Simulation summary

Calculations on rhombohedral RbMgBe3F9 (rubidium magnesium beryllium fluoride) (#146) with r2SCAN meta-GGA yield a volume of the conventional unit cell (hexagonal axes) of 620.3 Å³ and a number of formula units Z of 3.

Calculations on orthorhombic Si2GeO6 (#21) with PET-MAD-S 1.6 (machine-learned potential) yield a volume of the conventional unit cell (Z = 2) of 261.3 Å³.

Calculations on trigonal RhIr2 intermetallic (#164) with HSE06 hybrid DFT yield a volume of the conventional unit cell of 41.40 Å³, a number of formula units Z of 1 and a volume per atom of 13.80 Å³.

With SevenNet-0 (machine-learned potential), we obtain for tetragonal RuCuAl2 intermetallic (#123) a volume of the conventional unit cell of 52.56 Å³, a number of atoms in the cell of 4 and a volume per atom of 13.14 Å³.

With PBEsol+D3, we obtain for hexagonal GaP a volume of the conventional unit cell of 81.27 Å³, a number of atoms in the cell of 4 and a volume per atom of 20.32 Å³.

With DFT-LDA, we obtain for Sc2Se2Te (Immm) a volume of the conventional unit cell (Z = 2) of 248.6 Å³.

Calculations on LiAgTe (F-43m) with HSEsol yield a volume of the conventional unit cell of 277.8 Å³, a number of formula units Z of 4 and a volume per atom of 23.15 Å³.

Calculations on orthorhombic MnFeGe2 (manganese iron germanide) (#44) with r2SCAN meta-GGA yield a volume of the conventional unit cell (24 atoms) of 355.0 Å³.

With r2SCAN meta-GGA, we obtain for orthorhombic TiW3Si2 (titanium tungsten silicide) (#22) a volume of the conventional unit cell (Z = 8) of 697.9 Å³.

Calculations on cubic KLaHfTiO6 (#216) with MACE-MPA-0 (machine-learned potential) yield a volume of the conventional unit cell of 520.3 Å³, a number of formula units Z of 4 and a volume per atom of 13.01 Å³.

Calculations on orthorhombic Sr3TaAs3O (#62) with HSE06 hybrid DFT yield a volume of the conventional unit cell of 897.3 Å³ and a number of atoms in the cell of 32.

Calculations on orthorhombic InGaPAs (#25) with DFT (PBEsol) yield a volume of the conventional unit cell of 191.4 Å³ and a number of formula units Z of 2.

Calculations on Ti2PbN (P63/mmc) with OFR2 yield a volume of the conventional unit cell of 119.6 Å³ and a number of formula units Z of 2.

Calculations on hexagonal LaIr3Ge2 (lanthanum iridium germanide) (#191) with r2SCAN meta-GGA yield a volume of the conventional unit cell of 106.1 Å³ and a number of formula units Z of 1.

With DFT-LDA, we obtain for trigonal RbCdSbF6 (#149) a volume of the conventional unit cell (Z = 1) of 170.5 Å³.

Calculations on monoclinic KAlTe2 (potassium aluminum telluride) (#15) with r2SCAN+rVV10 yield a volume of the conventional unit cell of 2248 Å³, a number of atoms in the cell of 64 and a volume per atom of 35.13 Å³.